Simulation summary

Calculations on migration of the Mn vacancy in L12 IrMn$_{3}$ (path: the easiest) with r2SCAN on a learned potential's paths yield a migration barrier of 0.92 eV. With HSE06 hybrid DFT, we obtain for Rb3Zn2CoF9 in P-3m1 a sizes of the largest moments within atomic spheres (Co) of 2.67 μB. Calculations on orthorhombic Sn$_{2}$La$_{2}$ZnMg in Immm, No. 71 with vdW-DF-C09 yield a volume of 26.7 Å³/atom. With r2SCAN meta-GGA, we obtain for triclinic HgCaP$_{2}$O$_{7}$ in P$\bar{1}$, No. 2 a mean Bader basin volume (Ca) of 12.1 Å³, a mean Bader basin volume (Hg) of 17.6 Å³, a mean Bader basin volume (P) of 2.8 Å³ and a mean Bader basin volume (O) of 14.3 Å³. Calculations on orthorhombic NbSbS$_{4}$ in Cmm2, No. 35 with r2SCAN+rVV10 yield an exfoliation energy of 18.6 meV/Å² and an exfoliation energy without the dispersion term of 5.7 meV/Å². With r2SCAN+rVV10, we obtain for orthorhombic CuLaBaSe$_{3}$ in Pnma, No. 62 (evaluated at temperature T = 300 K) a median free path (heat carriers) of 19 nm, a median speed (heat carriers) of 1.6 km/s and a median lifetime (heat carriers) of 12 ps. With HSE06+SOC, we obtain for the interface of Cd$_{0.125}$Mg$_{0.875}$S with Ge, coherently strained to (110)-oriented Ge (remark: this method failed a lab check: barrier for electrons) an electron barrier from the first layer into the second of -0.353 eV. With Meep, on r2SCAN+rVV10, we obtain for rhombohedral Bi$_{4}$Te$_{3}$ in R$\bar{3}$m, No. 166 a wire-grid extinction ratio at 193 nm of 9.5 dB and a wire-grid transmittance at 193 nm of 23 %. With r2SCAN meta-GGA, we obtain for the interface between crystalline Ru$_{3}$Ta and a-Al$_{2}$O$_{3}$, interfacial oxygen 4.5 nm⁻² (remark: a learned potential made the glass) a work function of the parted electrode of 5.179 eV and a unrelaxed work of separation of 2.044 J/m². Calculations on Cr substituting for Si in 4H-carborundum in P6$_{3}$mc, No. 186 (Wyckoff position 2b at (1/3, 2/3, 0.25)) with r2SCAN with HSE06 band edges yield an emission width at 300 K (electron capture at charge +1) of 0.43 eV. Calculations on hexagonal Ni$_{7}$Ti in P$\bar{6}$m2, No. 187 with r2SCAN meta-GGA yield a unscreened plasma energy of free electrons of 3.44 eV, a least unscreened plasma energy over polarisations of 3.25 eV, a lowest plasmon of 10.79 eV, a plasmonic quality −ε1/ε2 at 633 nm of 0.11, a sunlight absorbed by an opaque piece of 34 % and a daylight through a 10 nm film of 17 %. Calculations on a RuB$_{2}$ (110)/AgAlSe$_{2}$ (110) junction with r2SCAN+rVV10 (remark: this method failed a lab check: work of separation) yield a work of separation of 1.35 J/m². With r2SCAN+rVV10, we obtain for monoclinic C$_{12}$H$_{10}$B$_{2}$N$_{2}$O$_{2}$ in P2$_{1}$/c, No. 14 an elastic constant (C11) of 17.4 GPa, an elastic constant (C12) of 11.3 GPa, an elastic constant (C13) of 11.5 GPa, an elastic constant (C22) of 26.0 GPa, an elastic constant (C23) of 15.8 GPa and an elastic constant (C33) of 24.8 GPa. With r2SCAN meta-GGA, we obtain for a defect pair of Cl substituting for S and Cl substituting for S in zinc-blende ZnS a metastable transition level above valence band (+2/+1) of 2.45 eV. Calculations on orthorhombic Nb$_{2}$TiC$_{3}$ in Immm, No. 71 with r2SCAN with the coupling to phonons yield a Sommerfeld coefficient γ in r2SCAN of 7.42 mJ/(mol K²). With r2SCAN meta-GGA, we obtain for rhombohedral CoMgS$_{2}$ in R3m, No. 160 a volume of 20.5 Å³/atom. With r2SCANh, we obtain for cubic Sn$_{3}$HfSr$_{24}$O$_{32}$ in Pm$\bar{3}$m, No. 221 a volume of 17.2 Å³/atom. With r2SCAN meta-GGA, we obtain for hexagonal MnNb$_{2}$Si$_{3}$ in P6$_{3}$/mmc, No. 194 a quadrupole coupling size (Mn) of 34.2 MHz, a highest NQR line (Mn) of 10.3 MHz, a field gradient Vzz (Si) of -3.93 ×10²¹ V/m² and a field gradient's asymmetry (Si) of 0.12. Calculations on Mn4Fe2Ga3 in P-3m1 with r2SCAN meta-GGA (remark: metallic, and in good metals electrons carry most of the heat) yield a bulk over shear modulus of 2.15, a longitudinal sound speed of 4.64 km/s, a transverse sound speed of 2.48 km/s, a mean sound speed of 2.77 km/s, a Debye temperature of 346 K and a minimum lattice thermal conductivity of 0.94 W/(m K). With r2SCAN+rVV10, we obtain for C6H6S6 in P21/c a nearest neighbours (C–H) of 1.09 Å and a nearest neighbours (C–S) of 1.73 Å. Calculations on Pt6GaGe in I-42m (+0.8% biaxial strain in the (001) plane) with r2SCAN meta-GGA yield a strain normal to the (001) plane of -1.047 %. With r2SCAN meta-GGA, we obtain for the (110) surface plane of Y-124 (Y124) (top layer CuO, then O) an outer atoms move out from slab middle (Cu) of -0.10 Å and an outer atoms move out from slab middle (O) of -0.15 Å. Calculations on triclinic MnVP$_{4}$O$_{14}$ in P1, No. 1 with r2SCAN+U yield a magnetisation of 0.18 T. Calculations on trigonal Rb$_{2}$GeF$_{6}$ (rubidium hexafluorogermanate) in P$\bar{3}$m1, No. 164 with r2SCAN meta-GGA yield a rms displacement along one axis at 298 K (Rb) of 0.134 Å, a rms displacement along one axis at 298 K (Ge) of 0.107 Å and a rms displacement along one axis at 298 K (F) of 0.141 Å. With r2SCAN meta-GGA, we obtain for monoclinic Pt$_{4}$BaGe in C2/m, No. 12 a resistivity times mean free path along worst axis of 88.1 ×10⁻¹⁶ Ω m². Calculations on FeNiIrZn in I-4m2 with r2SCAN meta-GGA yield a log moment slope with log volume of 0.62 and a hydrostatic bulk modulus of 206 GPa. Calculations on monoclinic MoWTa$_{2}$C$_{2}$ in Pm, No. 6 with PET-OMat-S (machine-learned potential) yield a shear modulus (Hill average) of 123.1 GPa, a Young's modulus (Hill average) of 319.1 GPa, a Poisson's ratio (Hill average) of 0.296, a longitudinal speed of sound in a polycrystal of 5.529 km/s, a transverse speed of sound in a polycrystal of 2.977 km/s and an elastic Debye temperature of 418.0 K. Calculations on HfCoSi in P4/nmm with r2SCAN meta-GGA yield a states at Fermi level with spin-orbit coupling of 0.70 per eV per atom and a cohesive energy with spin-orbit coupling of 5.87 eV/atom. Calculations on Ba2GaAl in R3m with r2SCAN+rVV10 yield a bulk modulus of 20 GPa. Calculations on MgZnO2 in Pna21 with r2SCAN with independent particles and HSE06's gap, at long wavelengths yield a long-wave birefringence by independent particles of 0.010 and a long-wave refractive index by independent particles of 1.77. Calculations on tetragonal AlWHf$_{2}$ in P4/mmm, No. 123 with r2SCAN meta-GGA yield an electrons per atom (filled shells, Hf 5d) of 3.1, a band centre from the Fermi level (filled shells, Hf 5d) of -2.00 eV, an electrons per atom (filled shells, W 5d) of 5.1, a band centre from the Fermi level (filled shells, W 5d) of -1.64 eV, an electrons per atom (filled shells, Al 3p) of 2.4 and a band centre from the Fermi level (filled shells, Al 3p) of -2.55 eV. Calculations on monoclinic PtSr$_{2}$LiO$_{6}$ in P2$_{1}$/c, No. 14 with r2SCAN meta-GGA yield a states at Fermi level with spin-orbit coupling of 0.10 per eV per atom.